DFT results

| Formula | Space group | System | Theory | m$_e$* [m₀] |
|---|---|---|---|---|
| SrCuSbOSe2 | P21/m | - | r2SCAN | 0.42 |
| TlH$_3$Cl$_6$ | R3m | - | r2SCAN+rVV10 | 2.30 |
| Cu$_3$O$_2$(SO$_4$) | P2$_1$ | - | r2SCAN | 3.20 |
| K2AgFeCl6 | P21/c | - | r2SCAN+U+rVV10 | 3.30 |
| CaZrTi2O7 | C2 | - | r2SCAN | 5.30 |
| MnC4H4O4·4H2O | P-1 | - | r2SCAN+U+rVV10 | 2.60 |
| YZrSbO6 | P-31c | - | PBEsol | 0.63 |
| AgK4RbAs2 | R-3m | - | HSE06 | 0.20 |
| BaAsO3 | P1 | - | r2SCAN | 1.40 |
| LaAsO$_4$ | I4$_1$/amd | on the lattice of LaVO4 | EV93 | 0.83 |
| ZnNiPdF6 | P-31c | - | r2SCAN+U | 3.00 |
| SbICl4 | P1 | - | r2SCAN+rVV10 | 0.31 |